Calculated properties

formula & symmetry & functional & remark & result \\
\hline
Hg3Zn2Te5 & R3m & Stillinger-Weber (force field) & - & conventional cell volume (hexagonal axes, 30 atoms) 942.4 Å³ \\
ScNaO2 & P63/mmc & r2SCAN & - & unit cell volume (Z = 2) 92.24 Å³; volume per atom 11.53 Å³ \\
Rb2VSeCl5 & I4mm & PBEsol & - & unit cell volume (18 atoms) 475.0 Å³ \\
BaLiCdGa2 & C2 & PBEsol & - & cell volume 236.3 Å³; number of atoms in the cell 10; volume per atom 23.63 Å³ \\
BiSb & Imm2 & r²SCAN+rVV10 & - & volume of the conventional unit cell 132.2 Å³; number of formula units Z 2 \\
Co6Ru2FeLa3 & C2/m & HSE06 & - & conventional cell volume (24 atoms) 471.1 Å³ \\
MgCdZn2O4 & P3m1 & PBEsol & - & unit cell volume (8 atoms) 103.0 Å³; volume per atom 12.88 Å³ \\
P-phase sodium niobate & - & optB88-vdW & - & volume of the conventional unit cell (Z = 8) 479.6 Å³ \\
VMnRb2F6 & Fm-3m & r²SCAN+U & - & unit-cell volume (40 atoms) 598.0 Å³ \\
Sn4SSe2Te & Cm & PBE & - & unit cell volume (16 atoms) 466.9 Å³ \\
H2AlCl5 & P1 & rev-vdW-DF2 & - & cell volume V 181.4 Å³; number of atoms in the cell 8; volume per atom 22.68 Å³ \\
copper zinc silicon sulfide & Pmn21 & revPBE & - & volume of the conventional unit cell (Z = 2) 301.9 Å³ \\
Ga2ZnAuLa & I-4m2 & HSE12+SOC & - & unit cell volume 202.6 Å³; number of atoms in the cell 10 \\
WTa5N3 & Cm & PBE & - & cell volume V 239.5 Å³; number of formula units Z 2 \\
scandium oxysulfide & P-3m1 & r2SCAN & - & unit cell volume (5 atoms) 67.55 Å³ \\
Ga7N3Sb2As2 & P1 & r2SCAN & - & volume of the conventional unit cell (14 atoms) 256.8 Å³ \\
lanthanum tantalate & I41/amd & rSCAN & - & volume of the conventional unit cell 395.3 Å³; number of atoms in the cell 24 \\
Al2ZnIr2 & P-3m1 & r2SCAN & - & cell volume V (Z = 1) 77.30 Å³ \\
Sn2SrSe4 & Fdd2 & B3LYP & it relaxed far from the starting structure & unit cell volume (224 atoms) 7831 Å³ \\
GaCu2Zr & Fm-3m & PET-OMAD-S (machine-learned potential) & - & volume of the conventional unit cell (16 atoms) 232.6 Å³ \\
In4PAs3 & R3m & GFN1-xTB (tight binding) & - & cell volume (hexagonal axes) 664.2 Å³; number of formula units Z 3 \\
Zn3BeSe4 & I-42m & r²SCAN+rVV10 & - & unit cell volume 335.2 Å³; number of formula units Z 2 \\
gallium monofluoride & P4/nmm & r²SCAN+U & - & cell volume (4 atoms) 64.20 Å³; volume per atom 16.05 Å³ \\
Sn9Ga2Dy5 & Immm & r2SCAN & - & unit cell volume (32 atoms) 800.0 Å³ \\